## RhCu7 intermetallic [Fm-3m]
PET-OMat-S (machine-learned potential) results
unit cell volume: 390.6 Å³
number of formula units Z: 4

## Al2SbAs [I-42d]
vdW-DF-cx results
unit cell volume (16 atoms): 414.9 Å³
volume per atom: 25.93 Å³